| Formula | Space group | Functional | Result |
|---|---|---|---|
| Co2Pt | No. 8 | DFT-r2SCAN | E_above_hull 74 meV atom⁻¹; atomisation energy per atom 5.09 eV per atom; density of states at the Fermi level 0.79 per eV per atom; γ_band 5.55 mJ/(mol K²); density ρ 13.83 g/cm3; spin-orbit-corrected formation energy per atom -0.046 eV per atom |
| SrSnBi | No. 63 | r2SCAN+rVV10 | E_above_hull 84 meV atom⁻¹; atomisation energy per atom 3.25 eV per atom; density of states at the Fermi level 0.32 per eV per atom; γ_band 2.28 mJ/(mol K²); density ρ 6.72 g/cm3; spin-orbit-corrected formation energy per atom -0.602 eV per atom |
| SrPt2Zn2 | I4/mmm | DFT-r2SCAN | E_above_hull 14 meV atom⁻¹; atomisation energy per atom 3.97 eV per atom; density of states at the Fermi level 0.32 per eV per atom; γ_band 3.80 mJ/(mol K²); density ρ 10.25 g/cm3; spin-orbit-corrected formation energy per atom -0.713 eV per atom |
| Ca3Mg7Pd4 | No. 12 | DFT-r2SCAN | E_above_hull 27 meV atom⁻¹; atomisation energy per atom 2.96 eV per atom; density of states at the Fermi level 0.43 per eV per atom; γ_band 14.3 mJ/(mol K²); density ρ 3.88 g/cm3 |
| Ca4GaBi | No. 15 | DFT-r2SCAN | E_above_hull 56 meV atom⁻¹; atomisation energy per atom 2.86 eV per atom; density of states at the Fermi level 0.18 per eV per atom; γ_band 2.52 mJ/(mol K²); density ρ 3.66 g/cm3; spin-orbit-corrected formation energy per atom -0.605 eV per atom |
| Sc3HfIr2 | Pmc21 | DFT-r2SCAN | E_above_hull 51 meV atom⁻¹; atomisation energy per atom 6.26 eV per atom; density of states at the Fermi level 0.94 per eV per atom; γ_band 13.26 mJ/(mol K²); density ρ 9.75 g/cm3; spin-orbit-corrected formation energy per atom -0.812 eV per atom |
| Y3CoAl3 | No. 12 | DFT-r2SCAN | E_above_hull 37 meV atom⁻¹; atomisation energy per atom 4.38 eV per atom; density of states at the Fermi level 0.65 per eV per atom; γ_band 10.78 mJ/(mol K²); density ρ 4.34 g/cm3 |
| Y2Rh4Zn2B | No. 139 | DFT-r2SCAN | E_above_hull 37 meV atom⁻¹; atomisation energy per atom 5.06 eV per atom; density of states at the Fermi level 0.44 per eV per atom; γ_band 9.27 mJ/(mol K²); density ρ 8.69 g/cm3 |